rhombohedral ZnAl₃ (space group R3̄m) / r²SCAN / T_c (μ* = 0.10): 1.5 K / T_c (μ* = 0.16): 0.29 K
cubic Laves phase YIr₂ / r²SCAN / T_c (μ* = 0.10): 0.20 K / T_c (μ* = 0.16): 0.00 K
D03 TaW₃ / PBEsol with spin–orbit coupling / T_c (μ* = 0.10): 0.00 K / T_c (μ* = 0.16): 0.00 K
Mg14ZnIn (space group P4/mmm) / r²SCAN / T_c (μ* = 0.10): 0.16 K / T_c (μ* = 0.16): 0.00 K
orthorhombic Zr₃GaN (space group Cmcm) / r²SCAN / T_c (μ* = 0.10): 0.91 K / T_c (μ* = 0.16): 0.13 K
rhombohedral SrMg₂Cu₂Ge₂ (space group R3̄m) / r²SCAN / T_c (μ* = 0.10): 0.00 K / T_c (μ* = 0.16): 0.00 K
Ca6Mg2O (space group Fm-3m) / r²SCAN / T_c (μ* = 0.10): 0.00 K / T_c (μ* = 0.16): 0.00 K
orthorhombic YRhGa (space group Pnma) / r²SCAN / T_c (μ* = 0.10): 2.4 K / T_c (μ* = 0.16): 0.96 K
tetragonal Ta₅Mo₄Mn (space group P4/mmm) / r²SCAN / T_c (μ* = 0.10): 0.00 K / T_c (μ* = 0.16): 0.00 K
tetragonal Nb₃Te₂ (space group I4/mmm) / r²SCAN / T_c (μ* = 0.10): 2.0 K / T_c (μ* = 0.16): 0.59 K
ZrCuSn2 (space group P4/nmm) / PBEsol with spin–orbit coupling / T_c (μ* = 0.10): 1.0 K / T_c (μ* = 0.16): 0.24 K